DFT (r2SCAN) gives ordered Sr₀.₅Ca₀.₅Ag (Fm3̄m, #225) a unit-cell edge length a of 7.603 Å, a mass per unit volume of 5.191 g/cm^3 and a mean nearest-neighbour distance of 3.292 Å.
r²SCAN+rVV10 gives TlGaOSe (Pca2₁, #29) a Bader partial charge averaged over Tl sites of 0.48 e, a Bader partial charge averaged over Ga sites of 1.68 e, a Bader partial charge averaged over O sites of -1.32 e and a Bader partial charge averaged over Se sites of -0.84 e.
DD-RSH-CAM gives S on O's site in NiAs-type BaO (P63/mmc) an E(0/2+) - E_VBM of 1.65 eV and an E_CBM - E(0/2+) of 3.29 eV.
DFT (r2SCAN) predicts that the (112̄0) surface of Zr₆CoAs₂ (P6̄2m, #189) (terminated by 2 Zr over CoAs₂) has a work function φ of 3.2 eV.
HISS predicts that Pt₃Ni₄Cu (I4/mmm, #139) (at 10 GPa) has a magnetization M of 0.5 μB per atom.
r²SCAN+U gives Ba₂CuFe₂F₁₄ (P1̄, #2) an energy above the ground-state hull of 54 meV/atom and a mass per unit volume of 4.38 g/cm^3.
DFT (r2SCAN) predicts that inverse perovskite Ca₃SnO has a Bader partial charge averaged over Ca sites of 1.37 e, a Bader partial charge averaged over Sn sites of -2.54 e and a Bader partial charge averaged over O sites of -1.57 e.
DFT (r2SCAN) gives KNa₂BO₃ (Pmmn, #59) an electron Fröhlich parameter α_e of 3.32, a conduction-band polaron binding energy of 166 meV, a polaron mass for electrons of 1.1 m0, a hole Fröhlich coupling constant of 7.85 and an effective longitudinal optical phonon frequency of 47 meV.